First-principles data

Compound	Space group	Functional	Result
La5Si3O	P63/mcm	r2SCAN	cell volume V (Z = 2) 466.4 Å³; volume per atom 25.91 Å³
BeSeO4	C2221	r2SCAN+rVV10	cell volume 285.6 Å³; number of formula units Z 4
intermetallic YPdAu₄	R3m	r2SCAN-L	cell volume V (hexagonal axes, Z = 3) 348.7 Å³; volume per atom 19.37 Å³
In₃AlAs₃Sb	Pmm2	N12-SX	unit-cell volume 226.7 Å³; number of formula units Z 1
Pb₃GeS₄	Amm2	PBEsol	unit cell volume 376.8 Å³; number of formula units Z 2
strontium titanium tin oxide Sr₂TiSnO₆	P4/mmm	PBEsol	cell volume (Z = 1) 126.4 Å³; volume per atom 12.64 Å³
intermetallic LaRuZn	P6̄m2	OFR2	unit cell volume (Z = 1) 63.54 Å³
Sn5Se6	C2/m	PBEsol	unit cell volume 589.6 Å³; number of atoms in the cell 22
AlSnSe2	I4/mcm	PBEsol	cell volume V (16 atoms) 407.8 Å³
intermetallic MgScTa	P3m1	PBEsol	volume of the conventional unit cell 61.34 Å³; number of atoms in the cell 3
intermetallic Co₂CuPtAl₄	P1	PBEsol	cell volume (Z = 1) 102.3 Å³; volume per atom 12.79 Å³
SrCu4Sn2	I4/mcm	PET-OMat-S (machine-learned potential)	unit cell volume (Z = 4) 529.1 Å³; volume per atom 18.90 Å³
intermetallic AgHg₃	Pm3̄m	r2SCAN	unit cell volume 87.56 Å³; number of formula units Z 1
demicheleite-(Cl) (bismuth sulfochloride)	-	rev-vdW-DF2	volume of the conventional unit cell (12 atoms) 310.2 Å³
Cr2Si	P31m	r2SCAN	conventional cell volume (Z = 19) 730.2 Å³
Bi4S3OTe2	C222	r2SCAN	unit-cell volume (20 atoms) 522.3 Å³